First-principles data

Within r2SCAN meta-GGA, HgZn2SeTe2 (space group P3m1) (remark: without LO-TO splitting) is found to have a highest-frequency Γ mode without LO–TO splitting of 212 cm-1. Within PET-OMat-S (machine-learned potential), Sc2NbVO7 (space group Cm) (remark: without LO-TO splitting) is found to have a highest-frequency Γ mode without LO–TO splitting of 934 cm-1. Within r2SCAN meta-GGA, CaNb2O6 (space group Pbcn) is found to have an electron band mass of 7.90 m_0. TaF (space group P-1) was studied in r2SCAN meta-GGA, where its total magnetic moment per atom equals 0.00 μ_B/atom. Cs3CaNp2O9 (space group P-3m1) was studied in r2SCAN meta-GGA, where its heat of formation equals -2.68 eV per atom. Within r2SCAN meta-GGA, melt-quenched amorphous Si-Mg-O-N (cation ratio Si:Mg = 73:27, N/(N+O) = 0.69) (remark: a learned potential made the glass) is found to have a DC dielectric constant of 9.296. MgS (space group P63mc) was studied in Boltzmann equation in the hybrid HSE06, where its relative weight of the Wigner coherence term in κ_lat at room temperature (BTE with the HSE06 hybrid functional) equals 0.66 %, its ratio of maximum to minimum directional lattice thermal conductivity at room temperature from the Boltzmann transport equation with HSE06 equals 1.17, its lattice contribution to the thermal conductivity at room temperature, minimized over direction (Boltzmann equation, HSE06 hybrid functional) equals 27.81 W m⁻¹ K⁻¹, its mean ratio of phonon linewidth to phonon frequency at room temperature from the Boltzmann equation with HSE06 force constants equals 0.65 % and its directionally averaged HSE06 κ_L at room temperature equals 30.9 W m⁻¹ K⁻¹. Within r2SCAN meta-GGA, CrAl (space group Fd-3m) is found to have a d_NN(Cr–Al) of 2.61 Å and a smallest chromium–chromium separation d_min of 2.61 Å. LaTa4O12 (space group Im-3m) was studied in r2SCAN meta-GGA, where its free-carrier plasma frequency equals 0.54 eV, its root mean square (RMS) electron velocity on the Fermi surface equals 0.95 ×10⁵ m/s, its resistivity–mean free path product (ρλ) equals 183 ×10⁻¹⁶ Ω m² and its current spin polarisation P equals -86 %. Within r2SCAN+rVV10 with HSE06 band edges, a missing oxygen atom (VO) in WOF4 (space group I4) (under the most favorable growth conditions for the defect) (remark: further charges may be stable) is found to have a defect formation energy at mid-gap of -0.61 eV. Zr2TiN2 (space group C2/m) was studied in r2SCAN meta-GGA, where its heat of formation equals -1.64 eV per atom. A substitutional carbon impurity at the oxygen site (CO) in melt-quenched amorphous NbO (atomic ratio Nb:O = 28.6:71.4) (site-averaged) was studied in HSE06 hybrid DFT (remark: this method missed its lab check; a learned potential made the glass), where its E_vert(-2→-1) referenced to the valence band maximum equals 1.60 eV and its E_CBM − ε_vert(-2→-1) equals 2.71 eV. Within HSE06 + SOC, n-type carriers in AuSbF6 (space group Fm-3m) is found to have a 600 K Seebeck coefficient when doped to 1e+18 carriers per cubic centimeter of -495 uV/K, a 600 K Seebeck coefficient when doped to 1e+19 carriers per cubic centimeter of -299 uV/K and a 600 K Seebeck coefficient when doped to 1e+20 carriers per cubic centimeter of -124 uV/K. a (100)-oriented ZrPt2Si2 surface (space group P4/nmm) (3.9-Å-thick slab) was studied in HSE06 hybrid DFT, where its work function φ equals 4.14 eV. Within r2SCAN meta-GGA, Y2RhGe3 (space group Pmm2) is found to have an Y 4d partial density of states at the Fermi level per eV per Y atom of 0.48, a Rh 4d partial density of states at the Fermi level per eV per Rh atom of 0.54, a Ge 4s partial density of states at the Fermi level per eV per Ge atom of 0.028 and a Ge 4p partial density of states at the Fermi level per eV per Ge atom of 0.32. a ZrNi/6H-SiC(0001) Schottky junction was studied in r2SCAN meta-GGA, where its energy per unit interface area equals 1.23 J m-2.